Simulation summary

Q: What does PET-MAD-S 1.6+D3(BJ) (machine-learned potential) give for rhombohedral AlTe (aluminum monotelluride) in R3m?
A: The cell volume (hexagonal axes, 12 atoms) is 375.2 Å³.

Q: What does GGA-PBEsol give for tetragonal Sr2CoSbO6 in I4/m (remark: not the ground state)?
A: The cell volume V is 242.9 Å³ and the number of atoms in the cell is 20.